Formula  Space group  Functional  Remark  Result
Zr₂CN₄  P3̄m1, trigonal  DFT-PBEsol  -  unit-cell volume (7 atoms) 86.56 Å³
Ni₂Y  Fd3̄m, cubic  DFT-PBEsol  -  cell volume (24 atoms) 352.8 Å³; volume per atom 14.70 Å³
RhZrHf₄  P4/mmm, tetragonal  HISS  -  unit cell volume 126.2 Å³; number of atoms in the cell 6
Li₂Ca  Fd3̄m, cubic  DFT (LDA)  -  unit cell volume (Z = 8) 614.3 Å³; volume per atom 25.60 Å³
Co₄Nd₂Ba₂O₁₁  P2/m, monoclinic  r2SCAN+U  -  conventional cell volume 237.7 Å³; number of formula units Z 1
MnCo3  Cmmm  DFT-r2SCAN  -  unit cell volume 185.0 Å³; number of atoms in the cell 16
AgCaSeI  R3̄m, rhombohedral  PET-OMat-S+D3(BJ) (machine-learned potential)  -  unit-cell volume (hexagonal axes) 682.2 Å³; number of atoms in the cell 24; volume per atom 28.43 Å³
HfCu4Cd  F-43m  DFT-r2SCAN  -  volume of the conventional unit cell 338.4 Å³; number of atoms in the cell 24
Rh₂TaB  Pnma, orthorhombic  DFT-r2SCAN  -  conventional cell volume (16 atoms) 201.9 Å³; volume per atom 12.62 Å³
FeV  Pm3̄m, cubic  DFT-PBEsol  -  unit-cell volume 22.86 Å³; number of atoms in the cell 2
SnHf₃₀AuC₁₅TeBr₂₈  Cm, monoclinic  DFT-r2SCAN  -  cell volume V 3669 Å³; number of formula units Z 2
PbCdO3  R-3  r2SCAN+rVV10  -  unit cell volume (hexagonal axes) 414.9 Å³; number of formula units Z 6; volume per atom 13.83 Å³
Mg₃Gd  Fm3̄m, cubic  DFT-r2SCAN  -  volume of the conventional unit cell (Z = 4) 395.0 Å³; volume per atom 24.69 Å³
C7H7IO4  P-1  SevenNet-0+D3(BJ) (machine-learned potential)  doubtful: it relaxed to a cell whose proportions differ from the given one's by over 8%  cell volume (Z = 2) 446.2 Å³
α-beryllium monoxide  -  LAK  -  unit cell volume 27.76 Å³; number of formula units Z 2
Hg₄S₃Te  P4̄m2, tetragonal  DFT-PBEsol  -  conventional cell volume 219.8 Å³; number of atoms in the cell 8
B₅N₃As₂  Imm2, orthorhombic  GFN1-xTB (tight binding)  -  cell volume V (Z = 2) 171.8 Å³
Li3As  Fm-3m  DFT-PBE  -  unit cell volume (Z = 4) 230.6 Å³
InAg₂Au₃  P6̄m2, hexagonal  DFT-PBEsol  -  cell volume V 106.3 Å³; number of atoms in the cell 6; volume per atom 17.72 Å³
wolfram (W)  -  vdW-DF3-opt2  -  cell volume 31.76 Å³; number of atoms in the cell 2
Os₂HfSc  Fm3̄m, cubic  DFT-r2SCAN  -  volume of the conventional unit cell (16 atoms) 267.0 Å³
Hf₂GaLaO₆  Pmc2₁, orthorhombic  DFT-r2SCAN  -  unit cell volume 272.8 Å³; number of formula units Z 2; volume per atom 13.64 Å³
RuCa₂H₆  Fm3̄m, cubic  DFT-r2SCAN  -  volume of the conventional unit cell (Z = 4) 370.8 Å³; volume per atom 10.30 Å³
caesium ozonide (CsO₃)  P2₁/c, monoclinic  DFT-r2SCAN  -  unit-cell volume (16 atoms) 327.2 Å³